DFT results

formula  space group  system  theory  remark  result  experimental value
As₂Ba₆Cl₃P  C2/m, monoclinic  -  r2SCAN+rVV10  -  V/N 35.5 A^3/atom  -
Ca₂NiRhSi₂  P4̄m2, tetragonal  -  DFT (r2SCAN)  -  bare conduction-electron plasma energy Ep 3.92 eV; lowest bare plasma energy over all polarisations 3.10 eV; lowest bulk plasmon energy 14.67 eV; localised surface plasmon Q factor (−ε1/ε2) for 633 nm light 0.09; fraction of incident sunlight absorbed by an opaque specimen 46 %; visible transmittance T_vis at a film thickness of 10 nm 34 %  -
melt-quenched amorphous (SiO₂)₀.₇₂₆(Al₂O₃)₀.₂₁₇(Y₂O₃)₀.₀₅₇  -  -  r2SCAN+rVV10  a learned potential made the glass  dens. 2.813 g/cm³; elastic modulus 81.633 GPa; mean cationic coordination number ⟨CN⟩ 4.279; average bond length d_avg 1.771 angstrom; ΔEf -3.093 eV/atom  -
MgMoO₆RaSr  F4̄3m, cubic  -  DFT (r2SCAN)  without LO-TO splitting  ω_max(Γ) 786 cm^-1  -
InNdNi  P6̄2m, hexagonal  -  DFT (r2SCAN)  -  neodymium 5d density of states at the Fermi energy per eV per neodymium atom 1.06; nickel 3d density of states at the Fermi energy per eV per nickel atom 0.63; indium 5s density of states at the Fermi energy per eV per indium atom 0.043; indium 5p density of states at the Fermi energy per eV per indium atom 0.91  -
Pd₇Te₃  C2/m, monoclinic  -  DFT (r2SCAN)  -  palladium 4d density of states at the Fermi energy per eV per palladium atom 0.45; tellurium 5s density of states at the Fermi energy per eV per tellurium atom 0.068; tellurium 5p density of states at the Fermi energy per eV per tellurium atom 0.64  -
Cl₆KPbRh  P3̄1c, trigonal  -  r2SCAN+rVV10  -  Rh-site Vzz 0.69 ×10²¹ V/m²; electric field gradient asymmetry η at the rhodium nucleus 0.00; Cl-site Vzz 17.0 ×10²¹ V/m²; electric field gradient asymmetry η at the chlorine nucleus 0.49; magnitude of e²qQ/h at the Cl site 33.6 MHz; highest NQR transition frequency for Cl 17.5 MHz  -
monoclinic NaS₂Sb  C2/c, monoclinic  -  DFT (r2SCAN)  -  E above hull 0.0 meV atom⁻¹; cohesion energy 3.19 eV/atom; crystallographic density Dx 3.56 g/cm³; formation energy with SOC -0.802 eV/atom  NaS2Sb (β, NaCl type, high-temperature modification, Fm-3m): density 3.6 g/cm³ (X-ray density)
AgCu₈  C2/m, monoclinic  -  EAM (force field)  -  Debye characteristic temperature from elastic data 227.4 K  -
Al₄Cu₅  I4/mmm, tetragonal  under uniaxial strain of -1% in the [100] direction  DFT (LDA)  -  density of states within about 0.2 eV of the Fermi energy 0.334 states/eV per atom  -
I4/mmm Ba₂ZrO₄ (001) with a P6₃/mmc Ti (101̄0) overlayer  -  -  r2SCAN+rVV10 with HSE06 band edges  this method failed a lab check: a barrier's change between two metals on one substrate  electron injection barrier 0.198 eV; hole injection barrier 4.41 eV  -
AuCd₅  P6̄2m, hexagonal  -  DFT (PBEsol)  -  bulk modulus 82 GPa  -
Ca₄In₃Mg  R3̄m, rhombohedral  -  DFT (r2SCAN)  -  interband ε2 at 3 eV 6.9; interband ε2 at 5 eV 2.9  -
Cu₂GeHgSe₂Te₂  C2, monoclinic  Hᵢ, growth conditions most conducive to defect formation  r2SCAN+rVV10 with HSE06 band edges  -  defect formation energy of the +1 charge state for EF at the valence band edge 1.27 eV; defect formation energy of the 0 charge state for EF at the valence band edge 1.69 eV; defect formation energy of the -1 charge state for EF at the valence band edge 2.53 eV  -
V2RuGe  Ama2  -  DFT (r2SCAN)  -  magnetization M 0.00 μ_B/atom  -
N₆O₂₄Ti₁₇  C2, monoclinic  -  r2SCAN+U  -  electron effective mass at 2° from the a axis 5.8 mₑ; electron effective mass along [010] 13 mₑ; effective mass of electrons at an angle of 2° to the normal of the ab plane 44 mₑ  -
BiBr₂SbTe₂  Pm, monoclinic  -  rVV10  -  min. optical phonon freq. at Γ (imag. as negative) 47.06 cm^-1  -
AsCuSSi  R3m, rhombohedral  -  mBJ+SOC  -  calculated lowest direct bandgap 0.705 eV  -
PdSnSe3  C2/m  -  r2SCAN+rVV10  -  V/N 26.5 A^3/atom  -
GaNaSTe  Cc, monoclinic  -  DFT (r2SCAN)  -  calculated energy band gap 2.56 eV  -
Be₂BiBr₈Cs  R3̄, rhombohedral  -  r2SCAN+rVV10  -  E above hull 26 meV atom⁻¹; cohesion energy 3.10 eV/atom; crystallographic density Dx 4.59 g/cm³; formation energy with SOC -1.157 eV/atom  -
Fe₄Si₂Zr  Pnnm, orthorhombic  (110) face  DFT (r2SCAN)  -  surface energy γ 2.10 J m⁻²  -
Sc5PS5  C2/m  -  DFT (r2SCAN)  -  scandium 3d density of states at the Fermi energy per eV per scandium atom 0.57; phosphorus 3p density of states at the Fermi energy per eV per phosphorus atom 0.055; sulfur 3p density of states at the Fermi energy per eV per sulfur atom 0.047  -
Hf₂O₃Zr  P6̄2m, hexagonal  temperature: 300  Boltzmann equation in PET-MAD, on a structure that the potential relaxed and DFT didn't  without scattering by electrons  bb component of the lattice thermal conductivity tensor at 300 K (BTE with MLIP force constants) 28.16 W/m·K; κL along c at 300 K (MLIP-BTE) 25.35 W/m·K  -